Calculations on intermetallic V$_{2}$RhIr$_{5}$ (space group Amm2) with r2SCAN meta-GGA yield a plasma frequency of 4.70 eV, an RMS Fermi velocity of 5.63 ×10⁵ m/s, a ρλ of 13.0 ×10⁻¹⁶ Ω m², a minimum plasma frequency of 4.45 eV, a maximum Drude plasma frequency of 5.12 eV and a resistivity–mean free path product along the best axis of 10.7 ×10⁻¹⁶ Ω m².
With r²SCAN+U, we obtain for NiFeHfO$_{5}$ (nickel iron hafnium oxide) (space group Pca2$_{1}$) a volumetric mass density of 7.07 g/cm³ and a ΔE vs. competing phases of 61 meV per atom.